DFT results

According to r2SCAN, NiPtCu2 (space group C2/m, #12) has a ħω_p of 4.99 eV, a square root of the mean-square Fermi velocity of 5.19 ×10⁵ m/s, a ρλ of 11.0 ×10⁻¹⁶ Ω m², a smallest intraband plasma frequency of 4.41 eV, a Drude plasma energy (maximum over directions) of 5.72 eV and a product of resistivity and electron mean free path along the most favourable axis of 8.77 ×10⁻¹⁶ Ω m².